DFT results

| Crystal | Symmetry | System | Functional | Remark | Result | measured |
|---|---|---|---|---|---|---|
| Sc2TiNi4Si4 | Immm | - | r²SCAN | - | electrons per atom (filled shells, Si 3p) 3.2; band centre from the Fermi level (filled shells, Si 3p) -3.47 eV | - |
| Ta2O5(100) [C2/c] on top of RbSmS2(10-14) [R-3m] | - | - | r²SCAN+rVV10 | - | work of separation 0.68 J/m²; shortest distance across 2.38 Å; interface dipole 0.94 eV | - |
| TaSbS4 | P2/m | - | r²SCAN+rVV10 | - | formation energy -0.73 eV per atom | - |
| Cu2ZnGeTeSe3 | Cm | - | Boltzmann equation in r²SCAN | without scattering by electrons | ratio of the best direction's lattice thermal conductivity to the worst's at 300 K by the Boltzmann equation in r2SCAN 1.14; lattice thermal conductivity in its worst direction at 300 K by the Boltzmann equation in r2SCAN 5.84 W/(m K); mean lattice thermal conductivity at 300 K by the Boltzmann equation in r2SCAN 6.31 W/(m K) | - |
| CdIn4P4S | R3m | (11-20) facet, CdIn4P4S termination above CdIn4P4S | r²SCAN+rVV10 | - | surface energy 0.80 J/m² | - |
| ordered Sc0.5Al0.5N | P3m1 | P = 2.5 GPa | GGA-PBEsol | without LO-TO splitting | highest zone-center phonon frequency 671 cm⁻¹ | - |
| Mg2Sn2AsP3 | C2 | - | r²SCAN+rVV10 | - | net magnetic moment 0.00 μB per atom | - |
| CsTlFe2Cl8 | C2/m | - | r²SCAN+U+rVV10 | - | net magnetic moment 0.00 μB per atom | - |
| Ca2IrSi2 | P4/mbm | - | r²SCAN | - | reflectance (450 nm) 39 %; reflectance (550 nm) 42 %; reflectance (633 nm) 38 %; reflectance (650 nm) 38 % | - |
| rhombohedral B4C | R-3m | - | PET-MAD (a learned potential that was trained on r²SCAN), at its own relaxed structure and not DFT's | - | formation energy -0.06 eV per atom | formation enthalpy = -71.1 kJ/mol (298.15 K) |
| Ba3Au2In | P4/mmm | - | r²SCAN | - | permittivity at 633 nm (ε1) -4.3; permittivity at 633 nm (ε2) 8.6 | - |
| CsInBiH | P3m1 | +2% biaxial strain in the (0001) plane, other dimensions held | r²SCAN | - | onset of strong absorption (10 per μm) 1.490 eV; reflectance at 589 nm 32.18 %; refractive index at 589 nm 3.375; extinction coefficient at 589 nm 0.874; refractive index at 193 nm 0.726; extinction coefficient at 193 nm 1.629 | - |